First-principles data

GeO4Zr (R-3m) by MACE-MPA-0 (machine-learned potential) -> unit cell volume (hexagonal axes, 18 atoms) 187.3 Å³, volume per atom 10.41 Å³
PbZnTe2 (R3m) by r2SCAN+D3(BJ) -> unit cell volume (hexagonal axes) 414.5 Å³, number of formula units Z 3
ordered ZnSe0.75Te0.25 (P3m1) by PBEsol+D3(BJ) -> unit cell volume (8 atoms) 183.4 Å³
ordered Ba0.0625Ca0.9375S (Im-3m) by r²SCAN -> unit cell volume (64 atoms) 1521 Å³